Q: What does r²SCAN give for AgCr2S4 in No. 12?
A: The Ag atomic magnetic moment μ(Ag) is -0.10 μ_B and the Cr atomic magnetic moment μ(Cr) is 2.64 μ_B.